Simulation summary

Within r2SCAN+rVV10, TlEuPS4 in Pnma is found to have a 6s-projected electron count per Tl site in the occupied bands of 1.9, a Tl 6s-band center vs. VBM (occupied states) of -5.71 eV, a 6p-projected electron count per Tl site in the occupied bands of 0.8, a 5d-projected electron count per Eu site in the occupied bands of 1.2, a 4f-projected electron count per Eu site in the occupied bands of 6.9 and a Eu 4f-band center vs. VBM (occupied states) of -0.05 eV. Within r2SCAN meta-GGA, MnCoGe in P-62m is found to have a 3d-projected electron count per Mn site in the occupied bands of 5.7, a centre of gravity of the occupied Mn 3d states with respect to the Fermi energy of -3.30 eV, a 3d-projected electron count per Co site in the occupied bands of 7.9, a centre of gravity of the occupied Co 3d states with respect to the Fermi energy of -2.69 eV, a 4s-projected electron count per Ge site in the occupied bands of 1.5 and a centre of gravity of the occupied Ge 4s states with respect to the Fermi energy of -10.17 eV. Within r2SCAN meta-GGA, Hf in Fmm2 is found to have a 5d-projected electron count per Hf site in the occupied bands of 3.0 and a centre of gravity of the occupied Hf 5d states with respect to the Fermi energy of -1.55 eV. C24H26N4O14 in P-1 was studied in r2SCAN+rVV10, where its 2p-projected electron count per C site in the occupied bands equals 2.6, its C 2p-band center vs. VBM (occupied states) equals -4.51 eV, its 1s-projected electron count per H site in the occupied bands equals 0.6, its H 1s-band center vs. VBM (occupied states) equals -5.13 eV, its 2p-projected electron count per O site in the occupied bands equals 4.6 and its O 2p-band center vs. VBM (occupied states) equals -3.29 eV. FeMn3 in Immm was studied in r2SCAN meta-GGA, where its 3d-projected electron count per Mn site in the occupied bands equals 5.7, its centre of gravity of the occupied Mn 3d states with respect to the Fermi energy equals -2.95 eV, its 3d-projected electron count per Fe site in the occupied bands equals 7.0 and its centre of gravity of the occupied Fe 3d states with respect to the Fermi energy equals -1.64 eV. In2Rh3Nb2 in R-3m was studied in r2SCAN meta-GGA, where its 4d-projected electron count per Nb site in the occupied bands equals 4.0, its centre of gravity of the occupied Nb 4d states with respect to the Fermi energy equals -3.27 eV, its 4d-projected electron count per Rh site in the occupied bands equals 8.2, its centre of gravity of the occupied Rh 4d states with respect to the Fermi energy equals -3.50 eV, its 5s-projected electron count per In site in the occupied bands equals 1.1 and its centre of gravity of the occupied In 5s states with respect to the Fermi energy equals -6.49 eV. Within r2SCAN meta-GGA, CuFeSb6 in C2/m is found to have a 5p-projected electron count per Sb site in the occupied bands of 3.3 and a centre of gravity of the occupied Sb 5p states with respect to the Fermi energy of -3.29 eV. Within r2SCAN+U, RbPuO6Se in P1 is found to have a 4p-projected electron count per Rb site in the occupied bands of 6.0, a Rb 4p-band center vs. VBM (occupied states) of -8.45 eV, a 6d-projected electron count per Pu site in the occupied bands of 1.6, a Pu 6d-band center vs. VBM (occupied states) of -3.51 eV, a 5f-projected electron count per Pu site in the occupied bands of 4.8 and a Pu 5f-band center vs. VBM (occupied states) of -1.87 eV. Within r2SCAN+rVV10, BiY8Sb3Te4 in R-3m is found to have a 4d-projected electron count per Y site in the occupied bands of 2.1, a 6s-projected electron count per Bi site in the occupied bands of 1.6, a centre of gravity of the occupied Bi 6s states with respect to the Fermi energy of -11.60 eV, a 6p-projected electron count per Bi site in the occupied bands of 3.9, a centre of gravity of the occupied Bi 6p states with respect to the Fermi energy of -2.95 eV and a 5s-projected electron count per Sb site in the occupied bands of 1.5. Within r2SCAN meta-GGA, SnNi8 in I4/mmm is found to have a 3d-projected electron count per Ni site in the occupied bands of 8.8, a centre of gravity of the occupied Ni 3d states with respect to the Fermi energy of -2.11 eV, a 5s-projected electron count per Sn site in the occupied bands of 1.4, a centre of gravity of the occupied Sn 5s states with respect to the Fermi energy of -8.95 eV, a 5p-projected electron count per Sn site in the occupied bands of 3.1 and a centre of gravity of the occupied Sn 5p states with respect to the Fermi energy of -4.73 eV. Li4PbFeO6 in C2 was studied in r2SCAN+U, where its 6s-projected electron count per Pb site in the occupied bands equals 0.9, its Pb 6s-band center vs. VBM (occupied states) equals -7.43 eV, its 6p-projected electron count per Pb site in the occupied bands equals 0.9, its Pb 6p-band center vs. VBM (occupied states) equals -3.97 eV, its 3d-projected electron count per Fe site in the occupied bands equals 5.6 and its Fe 3d-band center vs. VBM (occupied states) equals -5.80 eV. GaFeCrC in P-3m1 was studied in r2SCAN meta-GGA, where its 3d-projected electron count per Cr site in the occupied bands equals 5.0, its centre of gravity of the occupied Cr 3d states with respect to the Fermi energy equals -2.59 eV, its 3d-projected electron count per Fe site in the occupied bands equals 6.7, its centre of gravity of the occupied Fe 3d states with respect to the Fermi energy equals -2.62 eV, its 4s-projected electron count per Ga site in the occupied bands equals 1.2 and its centre of gravity of the occupied Ga 4s states with respect to the Fermi energy equals -6.59 eV.